{"compound": "M-Nb2O5", "system": "mobile electrons", "method": "r2SCAN + SOC", "maximum PF/τ at room temperature [×10¹⁰ W/(m K² s)]": 3.2, "maximum PF/τ at 600 K [×10¹⁰ W/(m K² s)]": 6.9, "maximum PF/τ at 900 K [×10¹⁰ W/(m K² s)]": 10}
{"compound": "ordered Y3PTe0.5S1.5", "space_group": "C2/m, No. 12", "method": "r2SCAN meta-GGA", "interband contribution to ε_2 at 0.5 eV": 67, "interband contribution to ε_2 at 0.75 eV": 32, "interband contribution to ε_2 at 1 eV": 12, "interband contribution to ε_2 at 1.25 eV": 5.9, "interband contribution to ε_2 at 1.5 eV": 4.5, "interband contribution to ε_2 at 2 eV": 2.7}
{"compound": "SnIn3Sr3", "space_group": "C2/m, No. 12", "method": "r2SCAN meta-GGA", "average volume per atom [Å^3/atom]": 33.6}
{"compound": "Ru3V2Zr", "space_group": "P4/mmm, No. 123", "method": "r2SCAN meta-GGA", "interband contribution to ε_2 at 0.5 eV": 90, "interband contribution to ε_2 at 0.75 eV": 53, "interband contribution to ε_2 at 1 eV": 39, "interband contribution to ε_2 at 1.25 eV": 33, "interband contribution to ε_2 at 1.5 eV": 31, "interband contribution to ε_2 at 2 eV": 47}